Simulation summary

With r²SCAN, we obtain for tetragonal Pd2BaSbAs (space group No. 139) a cell volume V (Z = 4) of 461.2 Å³.

With r²SCAN, we obtain for tetragonal TaScO4 (space group No. 109) a cell volume V of 286.6 Å³ and a number of formula units Z of 4.

Calculations on Mn3Ag2Al5 (space group P4/mmm) with MACE-MPA-0 (machine-learned potential) yield a cell volume V (Z = 1) of 145.8 Å³.

With r²SCAN, we obtain for cubic Au4CsSb12 (space group No. 204) a cell volume V of 968.0 Å³, a number of formula units Z of 2 and a volume per atom of 28.47 Å³.

With GGA-PBE, we obtain for tetragonal In5IrLu (space group No. 123) a cell volume V of 162.4 Å³ and a number of formula units Z of 1.

With LDA, we obtain for monoclinic Nb2Ta2AsN3 (space group No. 5) a cell volume V of 195.7 Å³, a number of formula units Z of 2 and a volume per atom of 12.23 Å³.

Calculations on monoclinic CrVO4H2 (space group No. 14) with r2SCAN+rVV10 yield a cell volume V of 125.6 Å³ and a number of atoms in the cell of 16.

Calculations on TiPdGe (space group P-62m) with HSEsol yield a cell volume V (Z = 3) of 135.3 Å³.

Calculations on tetragonal In2CuMn (space group No. 123) with HISS (remark: doubtful: it relaxed to a cell whose proportions differ from the given one's by over 8%) yield a cell volume V of 75.70 Å³ and a number of atoms in the cell of 4.

Calculations on CoRhS3 (space group R-3) with r²SCAN yield a cell volume V (hexagonal axes, 30 atoms) of 454.8 Å³.

With HSE06+D3(BJ), we obtain for SnGe5P6 (space group Cm) a cell volume V (24 atoms) of 512.1 Å³ and a volume per atom of 21.34 Å³.

With r²SCAN, we obtain for HfCuSn (space group P63/mmc) a cell volume V (Z = 4) of 222.1 Å³.

Calculations on hexagonal Bi2Ge2Te5 (space group P-3m1) with vdW-DF3-opt2 yield a cell volume V of 280.9 Å³, a number of atoms in the cell of 9 and a volume per atom of 31.21 Å³.

With GGA-PBEsol, we obtain for tetragonal InAu2Y (space group No. 139) a cell volume V (8 atoms) of 163.2 Å³.

Calculations on pyrite PtP2 with GGA-PBEsol yield a cell volume V (Z = 4) of 184.7 Å³ and a volume per atom of 15.39 Å³.

With GGA-PBEsol, we obtain for orthorhombic NbScSiGe (space group No. 26) a cell volume V (8 atoms) of 132.3 Å³.

With r²SCAN, we obtain for tetragonal PdLi4H4 (space group No. 129) a cell volume V of 164.5 Å³ and a number of formula units Z of 2.

Calculations on tetragonal Ga4CO4 (space group No. 82) with r²SCAN yield a cell volume V (Z = 2) of 232.3 Å³.

With r2SCAN+rVV10, we obtain for triclinic C8H10Br3Cu2NO2 (space group No. 2) a cell volume V (52 atoms) of 623.5 Å³ and a volume per atom of 11.99 Å³.

Calculations on tetragonal In4GeBi2S (space group No. 121) with r2SCAN+D3(BJ)-ATM yield a cell volume V of 521.1 Å³ and a number of formula units Z of 2.

With HSE, we obtain for monoclinic OsCs2O2Cl4 (space group No. 12) a cell volume V (Z = 2) of 514.1 Å³.

Calculations on TiV2Sb (space group P42/mmc) with r2SCAN+D3(BJ) yield a cell volume V (8 atoms) of 122.4 Å³.

With GGA-PBEsol, we obtain for cubic NbN a cell volume V of 85.93 Å³ and a number of formula units Z of 4.

With HSE, we obtain for orthorhombic Pd3As (space group No. 62) a cell volume V of 249.1 Å³, a number of formula units Z of 4 and a volume per atom of 15.57 Å³.